Simulation summary

With phonons alone in PBEsol, at 300 K, we obtain for LiPtAuIn4 (space group P4/mmm) an electron mean free path at 300 K of 14.8 nm.
Calculations on KMg2In4 (space group P4/mmm) with phonons alone in PBEsol, at 300 K yield an electron mean free path at 300 K of 9.5 nm.
Calculations on YCo2Ge2 (space group I4/mmm) with phonons alone in PBEsol, at 300 K yield an electron mean free path at 300 K of 8.9 nm.
With phonons alone in PBEsol, at 300 K, we obtain for ThPtSi (space group I4_1md) an electron mean free path at 300 K of 1.9 nm.